With HSE06+D3(BJ), we obtain for a neutral O_i center in In4TeSe2S (space group Pm, #6) (32-atom supercell, elemental reference states) an energy of formation of -1.47 eV. With DFT (PBEsol), we obtain for a neutral Va_Na center (next to 2 F and 5 O) in Na2SVO4F3 (space group P-1, #2) (44-atom supercell, elemental reference states) an energy of formation of 2.67 eV. Calculations on a neutral Va_Co center in Co2AgS4 (space group Fd-3m, #227) (at the Co-rich extreme) with DFT (r2SCAN) (remark: ends as S on Co's site beside a vacancy of S) yield an energy of formation of 3.61 eV. Calculations on a neutral In_Y center in InZn2Y2 (space group P4/mbm, #127) (30-atom supercell, elemental reference states) with DFT (r2SCAN) yield an energy of formation of 1.19 eV. With DFT (r2SCAN), we obtain for a neutral Ge_Si center in Mg2GeSi2O8 (space group C2/m, #12) (26-atom supercell, elemental reference states) an energy of formation of 3.41 eV. Calculations on a neutral B_Al center (site 2 of 3) in Al3BN2P2 (space group P3m1, #156) (32-atom supercell, elemental reference states) with r2SCAN-L (remark: doubtful: it includes the strain energy of another functional's geometry) yield an energy of formation of 3.75 eV. With r2SCAN+rVV10, we obtain for a neutral Va_Te center in Ga2SiTe (space group I-42d, #122) (at the Te-rich extreme) an energy of formation of 3.38 eV. With DFT (PBEsol), we obtain for a neutral Va_In center (next to 1 P and 3 Sb) in Al2In2PSb3 (space group Pm, #6) (32-atom supercell, elemental reference states) an energy of formation of 1.41 eV. With DFT (r2SCAN), we obtain for a neutral Va_In center (next to 1 Ga, 1 S and 4 Te) in GaIn3TeS3 (space group Pm, #6) (32-atom supercell, elemental reference states) an energy of formation of 2.58 eV. Calculations on a neutral Au_Pd center in ZnAuPdSc (space group F-43m, #216) (32-atom supercell, elemental reference states) with r2SCAN+SOC yield an energy of formation of 0.29 eV. Calculations on a neutral Ru vacancy in TaRu7 (space group P-6m2) (site 3j at 0.5 0.5 0, Ru-rich) with DFT (r2SCAN) yield an energy of formation of 2.50 eV. Calculations on a neutral O vacancy (3-fold site) in CaBi2SnO6 (space group R3) (40-atom cell, from the pure elements) with DFT (LDA) (remark: doubtful: it includes the strain energy of another functional's geometry) yield an energy of formation of 4.20 eV. Calculations on a neutral Va_O center in Ca3SiO (space group Imma, #74) (at the O-rich extreme) with DFT (r2SCAN) yield an energy of formation of 7.33 eV. Calculations on a neutral Al_Sc center (site 1 of 3) in AlScN2 (space group P4mm, #99) (48-atom supercell, elemental reference states) with BLYP (remark: doubtful: it includes the strain energy of another functional's geometry) yield an energy of formation of 0.69 eV. With MS0, we obtain for a neutral Na_Li center in Li2NaSb (space group Fm-3m, #225) (32-atom supercell, elemental reference states) an energy of formation of 0.64 eV. Calculations on a neutral Va_Pt center in Zn2PtBa3 (space group Pnma, #62) (at the Pt-rich extreme) with DFT (r2SCAN) yield an energy of formation of 1.98 eV. Calculations on a neutral Sc_In center (13-fold site) in In3Sc2Sr (space group P4/mmm, #123) (24-atom supercell, elemental reference states) with OFR2 (remark: doubtful: it includes the strain energy of another functional's geometry) yield an energy of formation of 1.40 eV. Calculations on a neutral Va_Sc center in Sc3ZrN4 (space group Pm-3m, #221) (32-atom supercell, elemental reference states) with SevenNet-l3i5 (machine-learned potential) yield an energy of formation of 5.23 eV. Calculations on a neutral Va_Se center in Sn5Se7 (space group C2/m, #12) (Wyckoff 2d, x = 0, y = 0.5, z = 0.5, selenium-rich growth conditions) with r2SCAN+rVV10 yield an energy of formation of 0.99 eV. With DFT (r2SCAN), we obtain for a neutral Va_Cu center in pyrite-type CuSe2 (at the Cu-rich extreme) an energy of formation of 0.89 eV. With hybrid DFT (HSE06), we obtain for a neutral Va_Sn center in Sn2Pd4ScMg (space group R-3m, #166) (32-atom supercell, elemental reference states) (remark: doubtful: it includes the strain energy of another functional's geometry) an energy of formation of 2.46 eV. With DFT (PBEsol), we obtain for a neutral Va_Ti center in Cu2Ti3O (space group P4132, #213) (24-atom supercell, elemental reference states) an energy of formation of 1.94 eV. With r2SCAN+U, we obtain for a neutral Va_O center in NpNa4O5 (space group I4/m, #87) (at the O-rich extreme) an energy of formation of 4.36 eV. Calculations on a neutral Va_Zr center in Ni2Zr (space group Fd-3m, #227) (at the Zr-rich extreme) with DFT (r2SCAN) yield an energy of formation of -1.20 eV. Calculations on a neutral Va_Co center (next to 6 Al, 6 Co and 2 Ge) in Al3Co4Ge (space group Pmmm, #47) (32-atom supercell, elemental reference states) with hybrid DFT (HSE06) (remark: doubtful: it includes the strain energy of another functional's geometry) yield an energy of formation of 1.08 eV. With SCAN+rVV10, we obtain for a neutral H_i center in CrSrLiF6 (space group P312, #149) (27-atom supercell, elemental reference states) (remark: doubtful: it includes the strain energy of another functional's geometry) an energy of formation of 2.44 eV. With DFT (r2SCAN), we obtain for a neutral Va_P center in Ir2LaGeP (space group P4/nmm, #129) (30-atom supercell, elemental reference states) an energy of formation of 3.11 eV. With DFT (r2SCAN), we obtain for a neutral O_i center in NbTa5As3P3 (space group P3m1, #156) (36-atom supercell, elemental reference states) an energy of formation of -2.30 eV. Calculations on a neutral Nb vacancy (site 3 of 3) in Nb5TiC6 (space group C2/m) (36-atom cell, from the pure elements) with BEEF-vdW (remark: doubtful: it includes the strain energy of another functional's geometry) yield an energy of formation of 4.92 eV. With r2SCAN+D3(BJ), we obtain for a neutral N vacancy (next to 1 Ga, 4 Sc and 1 Y) in Y2Sc5GaN8 (space group C222) (32-atom cell, from the pure elements) an energy of formation of 3.26 eV. Calculations on a neutral Va_Co center in Co12Ca2P7 (space group P-6, #174) (under Co-rich conditions, 3j site with fractional coordinates 0.09, 0.39, 0) with DFT (r2SCAN) yield an energy of formation of 0.95 eV. Calculations on a neutral Hf_Pd center (site 2 of 4) in BiPd9Hf2 (space group P4/mmm, #123) (24-atom supercell, elemental reference states) with vdW-DF2 (remark: doubtful: it includes the strain energy of another functional's geometry) yield an energy of formation of 2.84 eV.